Simulation summary

| Crystal | Symmetry | Method | Result | experiment |
|---|---|---|---|---|
| La2Pd3InGa4 | P-4m2 | DFT-r2SCAN | Ga 4p PDOS at EF (states/eV/Ga atom) 0.52 | - |
| L12 CrPt3 | - | DFT-r2SCAN | magnetization M 0.75 μ_B/atom | saturation moment per atom = 0.545 μB (Cu3Au type, 0 K, ordered state) |